Calculated properties

Compound; Symmetry; Method; Result
Y5NiGa2; Pbam; r2SCAN; "principal EFG component Vzz at the Ni site -3.99 ×10²¹ V/m²; electric field gradient asymmetry η at the nickel nucleus 0.10; size of the Ni NMR quadrupolar coupling CQ 15.6 MHz; highest zero-field quadrupole resonance frequency of the Ni nuclei 7.83 MHz; principal EFG component Vzz at the Ga site 6.33 ×10²¹ V/m²; electric field gradient asymmetry η at the gallium nucleus 0.05"
K2MnV2O7; P-42_1m, tetragonal; r2SCAN+U; "principal EFG component Vzz at the K site -1.37 ×10²¹ V/m²; electric field gradient asymmetry η at the potassium nucleus 0.02; size of the K NMR quadrupolar coupling CQ 2.00 MHz; highest zero-field quadrupole resonance frequency of the K nuclei 0.999 MHz; principal EFG component Vzz at the Mn site 4.77 ×10²¹ V/m²; electric field gradient asymmetry η at the manganese nucleus 0.00"